## Ti<sub>3</sub>Se<sub>2</sub> (I4/mmm)
r²SCAN results
phonon energy below which half of the resistivity at 77 K lies: 17 meV